First-principles data

Task: estimate the r²SCAN result for Au2 Cu1 Mg1 (No. 123).
Answer: imaginary dielectric function ε_2 (interband only) at 0.5 eV 108, imaginary dielectric function ε_2 (interband only) at 0.75 eV 33, imaginary dielectric function ε_2 (interband only) at 1 eV 17, imaginary dielectric function ε_2 (interband only) at 1.25 eV 13, imaginary dielectric function ε_2 (interband only) at 1.5 eV 11 and imaginary dielectric function ε_2 (interband only) at 2 eV 8.6

Q: What does r²SCAN give for Sc2Ni5AlB2 (P4/mbm)?
A: The imaginary dielectric function ε_2 (interband only) at 3 eV is 13 and the imaginary dielectric function ε_2 (interband only) at 5 eV is 9.8.